Computed values

r2SCAN meta-GGA run on orthorhombic MnAu3Ga (space group Cmcm) finished: Fermi-level density of states = 0.23 per eV per atom
r2SCAN meta-GGA run on tetragonal NiRu2Ga3 (space group P4/mmm) finished: Fermi-level density of states = 0.47 per eV per atom
r2SCAN meta-GGA run on monoclinic Ba3ZnGa3 (space group C2/m) finished: Fermi-level density of states = 0.44 per eV per atom
r2SCAN meta-GGA run on La4Ni2N (space group C2/m) finished: Fermi-level density of states = 0.83 per eV per atom
r2SCAN meta-GGA run on tetragonal ZrIr3Al2 (space group P4/mmm) finished: Fermi-level density of states = 0.27 per eV per atom
r2SCAN meta-GGA run on Y2CuGa3 (space group P3m1) finished: Fermi-level density of states = 0.20 per eV per atom
r2SCAN meta-GGA run on orthorhombic Mg6Au5Sn (space group Immm) finished: Fermi-level density of states = 0.26 per eV per atom
r2SCAN meta-GGA run on LaNiN (space group P42/mmc) finished: Fermi-level density of states = 0.33 per eV per atom
r2SCAN meta-GGA run on tetragonal MnNi12Ga3 (space group P4/mmm) finished: Fermi-level density of states = 0.54 per eV per atom
r²SCAN+rVV10 run on triclinic Sn3Bi8 (space group P-1) finished: Fermi-level density of states = 0.46 per eV per atom
r2SCAN meta-GGA run on hexagonal Zr2Mn3Si (space group P63/mmc) finished: Fermi-level density of states = 0.62 per eV per atom
r2SCAN meta-GGA run on tetragonal LaHfPd6 (space group P4/mmm) finished: Fermi-level density of states = 0.19 per eV per atom
r2SCAN meta-GGA run on monoclinic ZrTi4Co (space group C2/m) finished: Fermi-level density of states = 0.85 per eV per atom
r2SCAN meta-GGA run on Pd3Cu3B (space group Fd-3m) finished: Fermi-level density of states = 0.25 per eV per atom
r2SCAN meta-GGA run on tetragonal LaYPd5Ge2 (space group P4/mmm) finished: Fermi-level density of states = 0.37 per eV per atom
r2SCAN meta-GGA run on RhCu2Zn4 (space group Cmmm) finished: Fermi-level density of states = 0.35 per eV per atom